tetragonal ordered Mg$_{0.25}$Zn$_{0.75}$Cu in P4/mmm
functional: DFT (r2SCAN)
average partial charge on magnesium by Bader partitioning: 1.59 e
average partial charge on copper by Bader partitioning: -0.43 e
average partial charge on zinc by Bader partitioning: 0.05 e

tetragonal CoPt$_{5}$Bi in P4/mmm
functional: hybrid DFT (HSE06)
calculated band-gap energy: 0.00 eV

monoclinic Sr$_{4}$GaSn in C2/c
functional: DFT (r2SCAN)
N(E$_{F}$) with SOC: 0.33 per eV per atom

VO2 in P-1
functional: r²SCAN+U
antiferromagnetic-to-paramagnetic transition temperature: 68 K
molecular-field ordering temperature: 127 K
Weiss constant θ: -51 K
total magnon bandwidth W$_{mag}$: 37 meV
maximum magnon velocity: 11 km/s
magnon velocity (minimum): 4.5 km/s
experimental value: VO2 (phase not stated): Curie-Weiss temperature -629 K (metallic phase above 340 K, magnetic susceptibility)

tetragonal LaRhAuSn$_{2}$ in P4/nmm
functional: DFT (r2SCAN)
real part of the dielectric constant at a wavelength of 633 nm: -1.8
imaginary permittivity ε″ at 633 nm: 13

HfCrAl5 in P4/mmm
functional: DFT (r2SCAN)
electric field gradient V$_{zz}$ at Hf: -11.8 ×10²¹ V/m²
EFG asymmetry (Hf): 0.00
abs(C$_{Q}$) for Hf: 959 MHz
highest Hf NQR frequency: 206 MHz
electric field gradient V$_{zz}$ at Cr: -0.48 ×10²¹ V/m²
EFG asymmetry (Cr): 0.00

tetragonal Al$_{4}$C$_{2}$SSe in I-4
functional: PET-OMat-S (machine-learned potential)
cell volume per atom: 16.1 Å3/atom

Al$_{50}$N$_{50}$ glass, Va$_{\mathrm{Al}}$, ⟨…⟩ over sites
functional: hybrid DFT (HSE06)
remark: this method missed its lab check in oxides; a learned potential made the glass; only 1 of 6 sites gave a value
vertical charge transition level above the VBM, charge -2 to -1: 0.71 eV
E$_{C}$ − E$_{t}$, vertical transition -2 → -1: 2.68 eV